{"formula": "Ga3Zn3Hf(0 0 1) slab", "sg": "P4/mmm", "xc": "r²SCAN", "work function Φ [eV]": 4.74}
{"formula": "Fe5Ge", "sg": "Cmmm", "xc": "r²SCAN", "average volume of iron atoms by Bader partitioning [Å3]": 11.6, "average volume of germanium atoms by Bader partitioning [Å3]": 14.7}
{"formula": "In7Pd3", "sg": "Im-3m", "xc": "r²SCAN", "imaginary part of the dielectric constant due to interband transitions at 0.5 eV": 34, "imaginary part of the dielectric constant due to interband transitions at 0.75 eV": 37, "imaginary part of the dielectric constant due to interband transitions at 1 eV": 39, "imaginary part of the dielectric constant due to interband transitions at 1.25 eV": 45, "imaginary part of the dielectric constant due to interband transitions at 1.5 eV": 43, "imaginary part of the dielectric constant due to interband transitions at 2 eV": 28}
{"formula": "TaRhNiO6", "sg": "P42nm", "case": "T = 300 K", "xc": "r2SCAN+U", "third- to second-order force ratio F3/F2 in percent at classical thermal displacements": 15, "percent of heat-carrying phonon scattering due to four-phonon processes": 9, "coherence contribution to lattice thermal conductivity in percent": 6}